A15 Mo3Pt; DFT-r2SCAN; rigidity modulus: 90 GPa; Young's modulus E: 244 GPa
Fm-3m HoS(100) on P4/mmm Ca3BN3(110); r²SCAN+rVV10 with HSE06 band edges (remark: this method failed a lab check: a barrier's change between two metals on one substrate; 4f levels left out); n-type barrier height: -0.12 eV; p-type barrier height: 1.42 eV
SrMg6In2 (P4/mmm); DFT-r2SCAN; mean atoms-in-molecules (AIM) charge on Sr: 1.37 e; mean atoms-in-molecules (AIM) charge on Mg: 0.51 e; mean atoms-in-molecules (AIM) charge on In: -2.22 e
K2Se4SnZr (P2/m); mBEEF; calculated largest eigenvalue gap in the neighborhood of the Fermi level: 0.254 eV; calculated ε(lowest unoccupied) − ε(highest occupied): 0.254 eV
BGaLaRh3 (Cmcm); DFT-r2SCAN; mean La Bader volume: 21.3 Å3; mean Rh Bader volume: 19.7 Å3; mean Ga Bader volume: 14.8 Å3; mean B Bader volume: 7.1 Å3
GaIrLi2 (F-43m), holes; HSE06 + SOC; thermoelectric power (TEP) at 600 K with doping of 1e+18 per cubic centimetre: -7 μV/K; thermoelectric power (TEP) at 600 K with doping of 1e+19 per cubic centimetre: -7 μV/K; thermoelectric power (TEP) at 600 K with doping of 1e+20 per cubic centimetre: -7 μV/K; thermoelectric power (TEP) at 600 K with doping of 1e+21 per cubic centimetre: -8 μV/K
Fm-3m BaS(100) on P3221 SiO2(10-11), fit 2; r²SCAN+rVV10 with HSE06 band edges; ΔE_v (BaS relative to SiO2): 2.74 eV; ΔE_c (BaS relative to SiO2): -2.05 eV
P4/nmm HfSiS(001) on I-42d ZnGeP2(100); r²SCAN+rVV10; shortest nearest-neighbour distance across the interface: 2.15 angstrom; interface dipole potential: -0.109 eV
Pb2AcPaS6 (R3); r²SCAN+rVV10; formation energy: -1.48 eV per atom
AlGeZr6 (F4_132); DFT-r2SCAN; ρ: 6.43 g cm⁻³; decomposition energy ΔE_d (compound minus competing phases): 133 meV per atom; atomisation energy per atom: 5.53 eV per atom; electronic density of states at the Fermi level N(E_F): 0.82 per eV per atom
Cl6MgTiTl (Cc); r²SCAN+U+rVV10; mean atoms-in-molecules (AIM) charge on Tl: 0.80 e; mean atoms-in-molecules (AIM) charge on Mg: 1.74 e; mean atoms-in-molecules (AIM) charge on Ti: 1.93 e; mean atoms-in-molecules (AIM) charge on Cl: -0.75 e
NZr3 (R-3c); DFT-r2SCAN; Zr 4d orbital occupancy per atom: 2.8; Zr 4d-band center vs. E_F (occupied states): -1.62 eV; N 2p orbital occupancy per atom: 4.1; N 2p-band center vs. E_F (occupied states): -4.64 eV
Ni2SrTi (P4/mmm); DFT-r2SCAN; spectral width of the hyperbolic regime: 0.00 eV; mean interband ε″ (800–2500 nm): 37
AgCuPtSb (F-43m); LAK (remark: doubtful: it includes the strain energy of another functional's geometry); formation energy: 0.02 eV per atom
amorphous tungsten-phosphorus-nitrogen (67 at.% W, 5 at.% P and 28 at.% N); DFT-r2SCAN (remark: a learned potential made the glass); Kubo-Greenwood resistivity at 300 K: 207 uOhm cm
BFN2Sr2 (Pnma), hydrogen interstitial defect, in the growth limit that most favours this defect; r²SCAN with HSE06 band edges; charge-state +1 formation energy (E_F at the VB maximum): -0.64 eV; charge-state 0 formation energy (E_F at the VB maximum): 2.19 eV; charge-state -1 formation energy (E_F at the VB maximum): 3.74 eV
Al2Ba3Sn4 (C2/m); DFT-r2SCAN; DOS at E_F with SOC: 0.07 per eV per atom
BiF5Mg (C2/c); DFT-r2SCAN; elastic stiffness C46: -13.3 GPa
R3m Ga3PO7(11-20) on R-3m CuInO2(01-12); r²SCAN+rVV10 with HSE06 band edges; ΔE_v (Ga3PO7 relative to CuInO2): -3.17 eV; ΔE_c (Ga3PO7 relative to CuInO2): 0.61 eV
MnFe4Co2Ni (I4/mmm); rVV10; cell volume per atom: 11.7 Å^3/atom
InPSc2 (R-3m); DFT-r2SCAN; rigidity modulus: 41.2 GPa; Young's modulus E: 104 GPa; Poisson ratio (ν): 0.26; ρ: 4.46 g cm⁻³; bulk modulus: 73.0 GPa; A_U: 1.1
HN5OSi4 (Cm); DFT-HSE06; calculated direct gap E_g^dir: 6.56 eV
Bi3CuTi2 (P-4m2); DFT-r2SCAN; plasma frequency: 3.36 eV; rms Fermi velocity ⟨v_F²⟩^(1/2): 3.72 ×10⁵ m/s; resistivity–mean free path product (ρλ): 18.1 ×10⁻¹⁶ Ω m²; minimum plasma frequency: 1.66 eV; ω_p,max: 3.95 eV; best-axis ρλ: 13.5 ×10⁻¹⁶ Ω m²
MgN2Ti(10-14) slab (R-3m), terminated by MgN2Ti over MgN2Ti, from the bulk band edges; DFT-HSE06; surface electron affinity (EA): 3.27 eV
Ag2GeO3 (silver metagermanate) (P2_12_12_1); DFT-r2SCAN; clamped-ion dielectric permittivity ε(∞): 5.36; ionic dielectric constant ε_ion: 4.23; real part of the refractive index: 2.32; n_max − n_min: 0.135; R (below E_g): 0.157; electronic polarizability α_e: 12.2 Å³ per formula unit
CaGePt (Imm2); DFT-HSE06; calculated band gap: 0.00 eV
Cl4Sb4Se3Te (P3m1), ε_biax = -2.4% in the (0001) plane, all other strains zero; BEEF-vdW; CBM effective mass: 0.26 m_0
Co2(OH)3Cl (cobalt hydroxychloride) (C2/m), (110) facet, terminated by half a layer of Co over H, from the bulk band edges; r²SCAN+U; surface ionisation energy: 6.45 eV
TaNbMo2 (Fm-3m); DFT-r2SCAN; electronic density of states at the Fermi level N(E_F): 0.54 per eV per atom
Br2N4SeZr4(0001) slab (R-3m); r²SCAN+D4; surface formation energy: 0.10 J/m²
Ag4SnSb (P4mm); DFT-PBEsol; lowest Γ-point phonon frequency excluding acoustic modes (imaginary reported as negative): 49.35 cm⁻¹; ρ_ab (phonon-limited, 300 K): 11.67 uOhm cm; phonon-limited resistivity along the c axis at 300 K: 16.95 uOhm cm; e-ph coupling constant: 0.400; electron MFP at 300 K: 10.81 nm
Mg3Sc3Y (P6_3/m); DFT-r2SCAN; B_0: 47 GPa